Simulation summary

Crystal & Space group & Case & Method & Remark & Result \\
\hline
GeAs2Te4 & R-3m & As vacancy & HSE06 & - & charge-state transition level (−/0) referenced to the VBM 0.00 eV; charge-state transition level (−/0) under the CBM 0.45 eV; charge-state transition level (2−/−) referenced to the VBM 0.00 eV; charge-state transition level (2−/−) under the CBM 0.45 eV; charge-state transition level (3−/2−) referenced to the VBM 0.00 eV; charge-state transition level (3−/2−) under the CBM 0.45 eV \\
SrCa2P2 & P-3m1 & Ca vacancy & r2SCAN+rVV10 with HSE06 band edges & - & charge-state transition level (3+/4+) referenced to the VBM 0.17 eV; charge-state transition level (3+/4+) under the CBM 2.15 eV; charge-state transition level (2+/3+) referenced to the VBM 0.23 eV; charge-state transition level (2+/3+) under the CBM 2.09 eV; charge-state transition level (−/2+) referenced to the VBM 0.58 eV; charge-state transition level (−/2+) under the CBM 1.74 eV \\
Cu4CdZnSn2S8 & P-42m & Zn-on-Cu antisite & HSE06 & - & charge-state transition level (0/+) referenced to the VBM 1.12 eV; charge-state transition level (0/+) under the CBM 0.01 eV \\
wurtzstannite Cu2HgGeS4 & - & S vacancy, Wyck. 2a, frac. coords. 0 0.34 0.09 & DD-RSH-CAM & - & charge-state transition level (−/0) referenced to the VBM 1.56 eV; charge-state transition level (−/0) under the CBM 0.03 eV \\
CdZn3Se4 & P-43m & N at the Se position & HSE06 & - & charge-state transition level (−/0) referenced to the VBM 0.11 eV; charge-state transition level (−/0) under the CBM 1.99 eV \\
quartz (SiO2) & P3_221 & As at the Si position next to P at the Si position & HSE06 & the host may rearrange around As_Si–P_Si(0); the host may rearrange around As_Si–P_Si(-2) & charge-state transition level (2−/0) referenced to the VBM 6.83 eV \\
ringwoodite (Mg2SiO4) & - & N at the O position & r2SCAN with HSE06 band edges & - & charge-state transition level (−/0) referenced to the VBM 3.50 eV; charge-state transition level (−/0) under the CBM 3.49 eV \\
CaMg2Bi2 & P-3m1 & native Mg interstitial & r2SCAN+rVV10 with HSE06 band edges & further charges may be stable & charge-state transition level (+/2+) referenced to the VBM 0.45 eV; charge-state transition level (+/2+) under the CBM 0.67 eV; charge-state transition level (0/+) referenced to the VBM 0.72 eV; charge-state transition level (0/+) under the CBM 0.39 eV \\
Sc3InS6 & R3 & Sn at the In position & HSE06 & further charges may be stable & charge-state transition level (−/+) referenced to the VBM 1.66 eV; charge-state transition level (−/+) under the CBM 0.74 eV \\
Na8Ga2O7 & P2_1/c & Si at the Ga position, 4e site (0.41, 0.2, 0.23) & DD-RSH-CAM & - & charge-state transition level (0/+) referenced to the VBM 6.23 eV; charge-state transition level (0/+) under the CBM 0.07 eV; charge-state transition level (−/0) referenced to the VBM 6.31 eV; charge-state transition level (−/0) under the CBM 0.00 eV \\
γ-Ge3N4 & Fd-3m & Si on N's site & r2SCAN with HSE06 band edges & - & charge-state transition level (2+/3+) referenced to the VBM 1.62 eV; charge-state transition level (2+/3+) under the CBM 1.82 eV; charge-state transition level (+/2+) referenced to the VBM 1.70 eV; charge-state transition level (+/2+) under the CBM 1.74 eV \\
baddeleyite-type HfO2 & - & Y at the Hf position next to a F interstitial defect & HSE06 & Y_Hf–F_i(0) can rearrange into a lower defect; the host may rearrange around Y_Hf–F_i(0); the host may rearrange around Y_Hf–F_i(-1); Y_Hf–F_i can rearrange into a lower defect & charge-state transition level (−/0) referenced to the VBM 0.78 eV; charge-state transition level (−/0) under the CBM 4.91 eV \\
Cs2LiAl3F12 & R-3m & O at the F position, 18h site at (0.13, 0.87, 0.18) & HSE06 & - & charge-state transition level (0/+) referenced to the VBM 1.51 eV; charge-state transition level (0/+) under the CBM 8.11 eV; charge-state transition level (−/0) referenced to the VBM 4.10 eV; charge-state transition level (−/0) under the CBM 5.52 eV \\
KPt2S3 & R-3m & H interstitial defect & DD-RSH-CAM & - & charge-state transition level (0/+) referenced to the VBM 0.71 eV; charge-state transition level (0/+) under the CBM 1.80 eV; charge-state transition level (−/0) referenced to the VBM 1.82 eV; charge-state transition level (−/0) under the CBM 0.68 eV \\
SrZrF6 & Cmme & O at the F position, lattice site 8m, reduced coordinates (0, 0.08, 0.15) & r2SCAN with HSE06 band edges & - & charge-state transition level (−/0) referenced to the VBM 3.52 eV; charge-state transition level (−/0) under the CBM 5.20 eV \\
Lu3ScO6 & R-3 & Cl at the O position, 18f lattice site located at 0.03, 0.21, 0.4 & r2SCAN with HSE06 band edges & - & charge-state transition level (0/+) referenced to the VBM 4.97 eV; charge-state transition level (0/+) under the CBM 0.98 eV \\
Y2Mo3O12 & P-421m & Co on Mo's site, site 4e at 0.21 0.71 0.64 & r2SCAN with HSE06 band edges & - & charge-state transition level (0/+) referenced to the VBM 1.43 eV; charge-state transition level (0/+) under the CBM 3.59 eV; charge-state transition level (−/0) referenced to the VBM 2.16 eV; charge-state transition level (−/0) under the CBM 2.86 eV; charge-state transition level (2−/−) referenced to the VBM 3.14 eV; charge-state transition level (2−/−) under the CBM 1.88 eV \\
beta-Ga2O3 & C2/m & S on O's site next to interstitial O & r2SCAN & - & charge-state transition level (2−/0) referenced to the VBM 3.19 eV \\
TmAcWO6 & P312 & Tm-on-W antisite & r2SCAN with HSE06 band edges & 4f levels left out & charge-state transition level (−/0) referenced to the VBM 1.00 eV; charge-state transition level (−/0) under the CBM 3.68 eV; charge-state transition level (2−/−) referenced to the VBM 1.65 eV; charge-state transition level (2−/−) under the CBM 3.03 eV; charge-state transition level (3−/2−) referenced to the VBM 1.71 eV; charge-state transition level (3−/2−) under the CBM 2.97 eV \\
Mg2HgZnS4 & I-42m & Sm on Hg's site & r2SCAN with HSE06 band edges & 4f levels left out & charge-state transition level (0/+) referenced to the VBM 2.75 eV; charge-state transition level (0/+) under the CBM 0.04 eV \\
C & Fd-3m & S on a lattice site next to S on a lattice site & r2SCAN & S_C–S_C(+3) may not be converged & charge-state transition level (2+/3+) referenced to the VBM -0.16 eV \\
BaMgBiF & P4/nmm & Mg vacancy & DD-RSH-CAM & further charges may be stable & charge-state transition level (0/2+) referenced to the VBM 0.31 eV; charge-state transition level (0/2+) under the CBM 1.40 eV; charge-state transition level (2−/0) referenced to the VBM 0.51 eV; charge-state transition level (2−/0) under the CBM 1.20 eV \\
Mg2Cd2TeSe3 & C2 & Te vacancy & HSE06 & further charges may be stable & charge-state transition level (0/2+) referenced to the VBM 1.35 eV; charge-state transition level (0/2+) under the CBM 1.04 eV \\
orthorhombic ZnGeN2 & - & Zn vacancy & r2SCAN with HSE06 band edges & - & charge-state transition level (2−/−) referenced to the VBM 1.45 eV; charge-state transition level (2−/−) under the CBM 1.80 eV \\